{"compound": "tetragonal Mo3W2Al", "space_group": "P4/mmm, tetragonal", "method": "DFT-PBEsol", "lowest zone-center optical phonon frequency (negative if imaginary) [cm-1]": 83.41, "phonon-limited in-plane resistivity ρab at 300 K [μΩ·cm]": 36.19, "ρph(300 K) along c [μΩ·cm]": 79.00, "λ": 0.771, "electronic mean free path at T = 300 K [nm]": 2.931}
{"compound": "triclinic NbAsO4", "space_group": "P-1, triclinic", "method": "DFT-r2SCAN", "C44 [GPa]": 27.8, "C55 [GPa]": 36.2, "C66 [GPa]": 54.2, "C14 [GPa]": 7.0, "C15 [GPa]": 8.1, "C16 [GPa]": 3.8}
{"compound": "NaErS2", "space_group": "R-3m", "system": "Fe on Er's site", "method": "DD-RSH-CAM", "remark": "4f levels left out", "ε(+1/0) − Ev [eV]": 0.04, "Ec − ε(+1/0) [eV]": 3.89, "ε(0/-1) − Ev [eV]": 1.84, "Ec − ε(0/-1) [eV]": 2.09}
{"compound": "SrCu2(SeO3)2Cl2", "space_group": "P21", "method": "DFT-r2SCAN", "volume [Å³/atom]": 16.0}
{"compound": "monoclinic RaAgAuGeS4", "space_group": "P21, monoclinic", "method": "DFT-r2SCAN", "ρ [g cm⁻³]": 5.93, "ΔE vs. competing phases [meV per atom]": 1, "cohesive energy Ec [eV atom⁻¹]": 3.80}
{"compound": "hexagonal NbFeGe", "space_group": "P-62m, hexagonal", "method": "DFT-r2SCAN", "ρλ figure of merit along the worst transport axis [×10⁻¹⁶ Ω m²]": 41.7}
{"compound": "anatase TiO2", "method": "r²SCAN with HSE06 band edges", "Fermi-level limit for hole doping measured upward from the top of the valence band [eV]": 1.74, "n-type pinning energy below the conduction band minimum [eV]": -0.94}
{"compound": "Co2Ir", "space_group": "P6/mmm", "method": "DFT-r2SCAN", "color coordinate L*": 84, "CIELAB a*": -1, "color parameter b*": 0.00, "chroma C*": 1}
{"compound": "fergusonite LuNbO4", "space_group": "C2/c, monoclinic", "system": "Lu diffusion via vacancies, ion charge: 3, path: the easiest", "method": "HSE06 on a learned potential's paths", "migration energy [eV]": 3.18}
{"compound": "CaCu2GaSi", "space_group": "Imm2", "method": "DFT-r2SCAN", "color coordinate L*": 77, "CIELAB a*": -3, "color parameter b*": 0.00, "chroma C*": 3}
{"compound": "monoclinic Tb2Ir2Si", "space_group": "C2/c, monoclinic", "method": "DFT-r2SCAN", "formation enthalpy [eV atom⁻¹]": -1.05}
{"compound": "trigonal BaSiTeO6", "space_group": "P312, trigonal", "method": "DFT-r2SCAN", "computed Eg^dir [eV]": 4.42, "computed band gap in the presence of spin-orbit coupling [eV]": 4.19}
{"compound": "orthorhombic LaCuO3", "space_group": "Pnma, orthorhombic", "method": "DFT-r2SCAN", "magnitude of the Cu quadrupole coupling constant [MHz]": 1.41, "highest-frequency Cu NQR line [MHz]": 0.756}
{"compound": "tetragonal Ag2ZnSiTe4", "space_group": "I-4, tetragonal", "system": "temperature: 600, bands: hse06, carriers: holes, doping: 19", "method": "perturbation theory (r²SCAN)", "high-frequency dielectric constant used as input to AMSET": 9.2}
{"compound": "monoclinic Mg3Te2Se", "space_group": "Cc, monoclinic", "system": "T/K = 300", "method": "r²SCAN+rVV10", "median mean free path Λ of thermal energy carriers [nm]": 120, "median group speed of heat-conducting phonon modes [km/s]": 2.1, "τ_median of heat-conducting phonons [ps]": 56}
{"compound": "hexagonal SrCo2In9", "space_group": "P6/mmm, hexagonal", "method": "DFT-r2SCAN", "color coordinate L*": 82, "CIELAB a*": 1, "color parameter b*": -3, "chroma C*": 3}